Simulation summary

Q: What does DFT-r2SCAN give for Cu3NbO4 (C2/c)?
A: The volume of the conventional unit cell is 416.3 Å³ and the number of formula units Z is 4.